Computed values

According to r2SCAN, cubic AgSc₅Se₈ in F4̄3m has an electron effective mass of 0.64 mₑ.